1. Mg$_{11}$Y$_3$ (Immm, #71): r²SCAN E$_f$ 0.0 eV/atom
2. HfAg$_3$F$_7$ (Cm, #8), hole transport: HSE06 + SOC (remark: The holes are so heavy that they may hop rather than move in bands, which the calculation assumes) Seebeck coefficient at 300 K and a carrier concentration of 1e+18 cm⁻³ 816 uV/K, Seebeck coefficient at 300 K and a carrier concentration of 1e+19 cm⁻³ 617 uV/K, Seebeck coefficient at 300 K and a carrier concentration of 1e+20 cm⁻³ 419 uV/K, Seebeck coefficient at 300 K and a carrier concentration of 1e+21 cm⁻³ 220 uV/K